quadruple perovskite DyCu3Fe4O12 (Im-3, cubic) by r2SCAN => antiferromagnetic ordering temperature in the absence of 4f moments 607 K, MFA critical temperature neglecting the 4f magnetic moments 841 K, Curie–Weiss temperature excluding 4f moments -880 K, energy width of the spin-wave spectrum 100 meV, highest magnon speed 31 km s⁻¹